First-principles data

| Crystal | Symmetry | Theory | Result |
|---|---|---|---|
| tetragonal As1 Ga2 Nb5 | I4/mcm | r²SCAN | interband part of Im ε(ω) at a photon energy of 3 eV 18; interband part of Im ε(ω) at a photon energy of 5 eV 10 |
| orthorhombic Ga1 S2 Sc3 | Immm | r²SCAN | interband part of Im ε(ω) at a photon energy of 0.5 eV 22; interband part of Im ε(ω) at a photon energy of 0.75 eV 29; interband part of Im ε(ω) at a photon energy of 1 eV 27; interband part of Im ε(ω) at a photon energy of 1.25 eV 22; interband part of Im ε(ω) at a photon energy of 1.5 eV 17; interband part of Im ε(ω) at a photon energy of 2 eV 14 |
| Ca6Al2Sb | Immm | r²SCAN | interband part of Im ε(ω) at a photon energy of 0.5 eV 52; interband part of Im ε(ω) at a photon energy of 0.75 eV 28; interband part of Im ε(ω) at a photon energy of 1 eV 20; interband part of Im ε(ω) at a photon energy of 1.25 eV 20; interband part of Im ε(ω) at a photon energy of 1.5 eV 17; interband part of Im ε(ω) at a photon energy of 2 eV 12 |
| SrLaAuGe | F-43m | r²SCAN | interband part of Im ε(ω) at a photon energy of 0.5 eV 107; interband part of Im ε(ω) at a photon energy of 0.75 eV 52; interband part of Im ε(ω) at a photon energy of 1 eV 25; interband part of Im ε(ω) at a photon energy of 1.25 eV 35; interband part of Im ε(ω) at a photon energy of 1.5 eV 24; interband part of Im ε(ω) at a photon energy of 2 eV 23 |
| trigonal Li1 Mg3 Rh2 | P-3m1 | r²SCAN | interband part of Im ε(ω) at a photon energy of 0.5 eV 79; interband part of Im ε(ω) at a photon energy of 0.75 eV 46; interband part of Im ε(ω) at a photon energy of 1 eV 28; interband part of Im ε(ω) at a photon energy of 1.25 eV 24; interband part of Im ε(ω) at a photon energy of 1.5 eV 22; interband part of Im ε(ω) at a photon energy of 2 eV 13 |
| cubic Ca1 Y1 Zn2 | Fm-3m | r²SCAN | interband part of Im ε(ω) at a photon energy of 0.5 eV 48; interband part of Im ε(ω) at a photon energy of 0.75 eV 29; interband part of Im ε(ω) at a photon energy of 1 eV 15; interband part of Im ε(ω) at a photon energy of 1.25 eV 9.5; interband part of Im ε(ω) at a photon energy of 1.5 eV 13; interband part of Im ε(ω) at a photon energy of 2 eV 12 |
| cubic Ag1 Ga7 | Fm-3m | r²SCAN | interband part of Im ε(ω) at a photon energy of 0.5 eV 176; interband part of Im ε(ω) at a photon energy of 0.75 eV 125; interband part of Im ε(ω) at a photon energy of 1 eV 75; interband part of Im ε(ω) at a photon energy of 1.25 eV 65; interband part of Im ε(ω) at a photon energy of 1.5 eV 50; interband part of Im ε(ω) at a photon energy of 2 eV 20 |
| monoclinic La6 Ru2 Sn1 | C2/m | r²SCAN | interband part of Im ε(ω) at a photon energy of 3 eV 16; interband part of Im ε(ω) at a photon energy of 5 eV 7.1 |
| Y2TeSe | R3m | r2SCAN+rVV10 | interband part of Im ε(ω) at a photon energy of 0.5 eV 50; interband part of Im ε(ω) at a photon energy of 0.75 eV 50; interband part of Im ε(ω) at a photon energy of 1 eV 32; interband part of Im ε(ω) at a photon energy of 1.25 eV 21; interband part of Im ε(ω) at a photon energy of 1.5 eV 19; interband part of Im ε(ω) at a photon energy of 2 eV 7.7 |
| Ta5Mo2 | P-1 | r²SCAN | interband part of Im ε(ω) at a photon energy of 3 eV 18; interband part of Im ε(ω) at a photon energy of 5 eV 17 |
| tetragonal Ca1 Zn2 Zr1 | P4/mmm | r²SCAN | interband part of Im ε(ω) at a photon energy of 3 eV 11; interband part of Im ε(ω) at a photon energy of 5 eV 5.3 |
| tetragonal Mn₂Sb | - | r²SCAN | interband part of Im ε(ω) at a photon energy of 0.5 eV 14; interband part of Im ε(ω) at a photon energy of 0.75 eV 15; interband part of Im ε(ω) at a photon energy of 1 eV 18; interband part of Im ε(ω) at a photon energy of 1.25 eV 18; interband part of Im ε(ω) at a photon energy of 1.5 eV 24; interband part of Im ε(ω) at a photon energy of 2 eV 17 |
| orthorhombic Ge3 In3 Y2 | Pmmm | r²SCAN | interband part of Im ε(ω) at a photon energy of 3 eV 13; interband part of Im ε(ω) at a photon energy of 5 eV 6.3 |
| cubic O6 Pt1 Ra2 Sc1 | Fm-3m | r²SCAN | interband part of Im ε(ω) at a photon energy of 0.5 eV 2.8; interband part of Im ε(ω) at a photon energy of 0.75 eV 0.80; interband part of Im ε(ω) at a photon energy of 1 eV 1.5; interband part of Im ε(ω) at a photon energy of 1.25 eV 1.8; interband part of Im ε(ω) at a photon energy of 1.5 eV 3.6; interband part of Im ε(ω) at a photon energy of 2 eV 0.54 |
| cubic Au1 Mg2 Zn1 | Fm-3m | r²SCAN | interband part of Im ε(ω) at a photon energy of 0.5 eV 12; interband part of Im ε(ω) at a photon energy of 0.75 eV 20; interband part of Im ε(ω) at a photon energy of 1 eV 27; interband part of Im ε(ω) at a photon energy of 1.25 eV 56; interband part of Im ε(ω) at a photon energy of 1.5 eV 48; interband part of Im ε(ω) at a photon energy of 2 eV 11 |
| SrMg3Ga2 | Immm | r²SCAN | interband part of Im ε(ω) at a photon energy of 3 eV 13; interband part of Im ε(ω) at a photon energy of 5 eV 3.1 |
| cubic Cr1 Rh7 | Fm-3m | r²SCAN | interband part of Im ε(ω) at a photon energy of 0.5 eV 141; interband part of Im ε(ω) at a photon energy of 0.75 eV 74; interband part of Im ε(ω) at a photon energy of 1 eV 58; interband part of Im ε(ω) at a photon energy of 1.25 eV 51; interband part of Im ε(ω) at a photon energy of 1.5 eV 46; interband part of Im ε(ω) at a photon energy of 2 eV 27 |
| tetragonal Cu3 Ga1 La2 Sn4 | P-4m2 | r²SCAN | interband part of Im ε(ω) at a photon energy of 3 eV 15; interband part of Im ε(ω) at a photon energy of 5 eV 8.6 |
| tetragonal Ba1 Bi1 Mg1 Sb1 | I4/mmm | r2SCAN+rVV10 | interband part of Im ε(ω) at a photon energy of 0.5 eV 6.5; interband part of Im ε(ω) at a photon energy of 0.75 eV 8.4; interband part of Im ε(ω) at a photon energy of 1 eV 3.4; interband part of Im ε(ω) at a photon energy of 1.25 eV 2.2; interband part of Im ε(ω) at a photon energy of 1.5 eV 2.3; interband part of Im ε(ω) at a photon energy of 2 eV 3.2 |
| rhombohedral Ag1 Al2 Ga1 Sc4 | R-3m | r²SCAN | interband part of Im ε(ω) at a photon energy of 3 eV 14; interband part of Im ε(ω) at a photon energy of 5 eV 7.3 |
| monoclinic Cu1 Hf2 Si1 | P2₁/m | r²SCAN | interband part of Im ε(ω) at a photon energy of 3 eV 9.3; interband part of Im ε(ω) at a photon energy of 5 eV 8.6 |
| tetragonal Ag1 Al2 Cr1 Ir2 Ti2 | P-4m2 | r²SCAN | interband part of Im ε(ω) at a photon energy of 0.5 eV 36; interband part of Im ε(ω) at a photon energy of 0.75 eV 27; interband part of Im ε(ω) at a photon energy of 1 eV 22; interband part of Im ε(ω) at a photon energy of 1.25 eV 20; interband part of Im ε(ω) at a photon energy of 1.5 eV 20; interband part of Im ε(ω) at a photon energy of 2 eV 23 |
| monoclinic Ag6 Sn1 Zn5 | P2/m | r²SCAN | interband part of Im ε(ω) at a photon energy of 0.5 eV 97; interband part of Im ε(ω) at a photon energy of 0.75 eV 61; interband part of Im ε(ω) at a photon energy of 1 eV 41; interband part of Im ε(ω) at a photon energy of 1.25 eV 31; interband part of Im ε(ω) at a photon energy of 1.5 eV 24; interband part of Im ε(ω) at a photon energy of 2 eV 15 |
| tetragonal C1 Ti1 V1 | I-42d | r²SCAN | interband part of Im ε(ω) at a photon energy of 0.5 eV 52; interband part of Im ε(ω) at a photon energy of 0.75 eV 35; interband part of Im ε(ω) at a photon energy of 1 eV 30; interband part of Im ε(ω) at a photon energy of 1.25 eV 27; interband part of Im ε(ω) at a photon energy of 1.5 eV 25; interband part of Im ε(ω) at a photon energy of 2 eV 20 |
| tetragonal Bi1 Ga4 Sb2 Te1 | I-42m | r2SCAN+rVV10 | interband part of Im ε(ω) at a photon energy of 3 eV 13; interband part of Im ε(ω) at a photon energy of 5 eV 10 |
| rhombohedral Sc2 Zr1 | R32 | r²SCAN | interband part of Im ε(ω) at a photon energy of 3 eV 13; interband part of Im ε(ω) at a photon energy of 5 eV 5.0 |
| orthorhombic Al2 Cu3 Ni3 | Pmmm | r²SCAN | interband part of Im ε(ω) at a photon energy of 3 eV 11; interband part of Im ε(ω) at a photon energy of 5 eV 7.2 |
| BaGa2Sn2 | I4/mmm | r²SCAN | interband part of Im ε(ω) at a photon energy of 3 eV 15; interband part of Im ε(ω) at a photon energy of 5 eV 5.0 |
| orthorhombic Ga3 Ir2 Sc1 | Cmcm | r²SCAN | interband part of Im ε(ω) at a photon energy of 3 eV 11; interband part of Im ε(ω) at a photon energy of 5 eV 9.7 |
| Ca3GaAlSi2 | Imm2 | r²SCAN | interband part of Im ε(ω) at a photon energy of 0.5 eV 4.7; interband part of Im ε(ω) at a photon energy of 0.75 eV 6.3; interband part of Im ε(ω) at a photon energy of 1 eV 12; interband part of Im ε(ω) at a photon energy of 1.25 eV 11; interband part of Im ε(ω) at a photon energy of 1.5 eV 8.1; interband part of Im ε(ω) at a photon energy of 2 eV 15 |
| rhombohedral Cu3 Pt5 | R-3m | r²SCAN | interband part of Im ε(ω) at a photon energy of 3 eV 10; interband part of Im ε(ω) at a photon energy of 5 eV 4.9 |
| orthorhombic Mg1 Ni2 Sr2 | Immm | r²SCAN | interband part of Im ε(ω) at a photon energy of 3 eV 9.2; interband part of Im ε(ω) at a photon energy of 5 eV 1.9 |